First-principles data

- VO(OH) [No. 2]: r2SCAN+U+rVV10 unit-cell volume (8 atoms) 73.04 Å³, volume per atom 9.130 Å³